FeB-type titanium monosilicide (Pnma, orthorhombic); PET-OMAD-S (machine-learned potential); lowest ω_opt(Γ) (< 0 if imaginary): 170.8 cm-1
In6AsPS4 (C2/m, monoclinic); PBEsol; lowest ω_opt(Γ) (< 0 if imaginary): 57.38 cm-1
Pt4AgTiCu4 (Pmmm, orthorhombic); PET-OMat-S (machine-learned potential); lowest ω_opt(Γ) (< 0 if imaginary): 37.89 cm-1
A15 V3Sn (Pm-3n), +0.5% biaxial strain in the (001) plane; HSE06; lowest ω_opt(Γ) (< 0 if imaginary): 89.34 cm-1